When half-Heusler SnAlLi is calculated with r2SCAN, the formation energy relative to the convex hull is 32 meV/atom, the cohesive energy (E_coh) is 3.01 eV/atom, the mass density is 3.86 g/cc and the ΔE_f with SOC is -0.199 eV/atom.
We ran r2SCAN+rVV10 on Rb2KNpSe4 (P2/m) and found that its formation energy relative to the convex hull is 78 meV/atom, its cohesive energy (E_coh) is 3.70 eV/atom, its mass density is 4.77 g/cc and its ΔE_f with SOC is -1.424 eV/atom.
We ran r2SCAN+rVV10 on Bi2KCl7 (P-1) and found that its formation energy relative to the convex hull is 1 meV/atom, its cohesive energy (E_coh) is 2.99 eV/atom, its mass density is 4.13 g/cc and its ΔE_f with SOC is -1.385 eV/atom.
We ran r2SCAN on PuLi2F6 (P-31m) and found that its formation energy relative to the convex hull is 0.0 meV/atom, its cohesive energy (E_coh) is 4.87 eV/atom, its mass density is 5.78 g/cc and its ΔE_f with SOC is -3.597 eV/atom.
We ran r2SCAN+rVV10 on PaO2Br (Cmcm) and found that its formation energy relative to the convex hull is 0.0 meV/atom, its cohesive energy (E_coh) is 6.76 eV/atom, its mass density is 6.69 g/cc and its ΔE_f with SOC is -3.279 eV/atom.
When UInTl2I6 (R3) is calculated with r2SCAN+U, the formation energy relative to the convex hull is 40 meV/atom and the mass density is 5.22 g/cc.
When wolframite-type ReMnO4 is calculated with r2SCAN+U, the formation energy relative to the convex hull is 5 meV/atom, the mass density is 7.39 g/cc and the ΔE_f with SOC is -1.921 eV/atom.
When CeLaO2Se (P3m1) is calculated with r2SCAN, the formation energy relative to the convex hull is 1 meV/atom, the cohesive energy (E_coh) is 6.58 eV/atom and the mass density is 6.35 g/cc.
When NH4CsF2 (Pnma) is calculated with r2SCAN, the formation energy relative to the convex hull is 0.0 meV/atom, the cohesive energy (E_coh) is 3.49 eV/atom and the mass density is 3.10 g/cc.
We ran r2SCAN+rVV10 on PdTeSe3 (P-1) and found that its formation energy relative to the convex hull is 69 meV/atom, its cohesive energy (E_coh) is 3.15 eV/atom, its mass density is 5.83 g/cc and its ΔE_f with SOC is -0.135 eV/atom.
When C4H4O6Pb (P212121) is calculated with r2SCAN+rVV10, the formation energy relative to the convex hull is 133 meV/atom, the cohesive energy (E_coh) is 4.97 eV/atom, the mass density is 4.13 g/cc and the ΔE_f with SOC is -0.919 eV/atom.
We ran r2SCAN+rVV10 on C18H6Mg3O12 (R-3) and found that its formation energy relative to the convex hull is 174 meV/atom, its cohesive energy (E_coh) is 5.88 eV/atom and its mass density is 2.18 g/cc.
We ran r2SCAN+U on Fe2MnPb8F24 (P21/c) and found that its formation energy relative to the convex hull is 0.0 meV/atom, its mass density is 7.35 g/cc and its ΔE_f with SOC is -2.559 eV/atom.
We ran r2SCAN+rVV10 on Rb2BeGeBr6 (R3) and found that its formation energy relative to the convex hull is 49 meV/atom, its cohesive energy (E_coh) is 3.16 eV/atom and its mass density is 3.63 g/cc.
We ran r2SCAN on Bi3Ba4F17 (P1) and found that its formation energy relative to the convex hull is 0.0 meV/atom, its cohesive energy (E_coh) is 4.69 eV/atom, its mass density is 6.58 g/cc and its ΔE_f with SOC is -3.369 eV/atom.
When VSb3P6O24 (P1) is calculated with r2SCAN+U, the formation energy relative to the convex hull is 0.0 meV/atom, the mass density is 3.68 g/cc and the ΔE_f with SOC is -2.217 eV/atom.